Calculated properties

formula  symmetry  system  theory  result  experiment
monoclinic VO2  C2/c  -  r²SCAN+U  vibrational entropy (50 K) 1.8 J/(mol K); vibrational entropy (100 K) 9.3 J/(mol K); vibrational entropy (200 K) 30.0 J/(mol K); vibrational entropy (298 K) 49.2 J/(mol K); vibrational entropy (600 K) 92.1 J/(mol K); vibrational entropy (1000 K) 128.1 J/(mol K)  VO2 (II): standard entropy 51.57 J/(mol K) (298 K)
tetragonal ZrNiCuSi2  I-4m2  (1 0 0) surface plane, 5.6 Å slab  PBEsol+DMFT  electronic heat capacity coefficient γ 15.860 mJ/(mol K²)  -
rhombohedral CrPa2O7  R-3m  -  DFT (r2SCAN)  energy above hull 220 meV/atom; cohesive energy 6.74 eV/atom; states at Fermi level 0.04 per eV per atom; unenhanced Sommerfeld coefficient 1.0 mJ/(mol K²); density 8.58 g/cm³; formation energy with spin-orbit coupling -3.148 eV/atom  -
tetragonal VPdPt6  P4/mmm  -  DFT (r2SCAN)  energy above hull 0.0 meV/atom; cohesive energy 5.68 eV/atom; states at Fermi level 1.07 per eV per atom; unenhanced Sommerfeld coefficient 20.24 mJ/(mol K²); density 18.49 g/cm³; formation energy with spin-orbit coupling -0.310 eV/atom  -
monoclinic SrMg2As2  C2/m  -  DFT (PBEsol)  mean linear thermal expansion coefficient at 300 K 13.36 10⁻⁶/K; mean Grüneisen parameter at 300 K 1.292; heat capacity at constant pressure at 300 K 118.65 J/(mol K); entropy at 298.15 K 163.60 J/(mol K)  -
orthorhombic NiPdZn10  Imm2  +0.75% strain applied along the [010] axis  PBEsol+DMFT  electronic heat capacity coefficient γ 8.60 mJ/(mol K²)  -
trigonal Ta2TiGe3C6  P3m1  -  PBEsol+DMFT  electronic heat capacity coefficient γ 12.78 mJ/(mol K²)  -
orthorhombic Mg14AlSi  Amm2  -  DFT (r2SCAN)  energy above hull 82 meV/atom; cohesive energy 1.97 eV/atom; states at Fermi level 0.37 per eV per atom; unenhanced Sommerfeld coefficient 13.9 mJ/(mol K²); density 1.92 g/cm³  -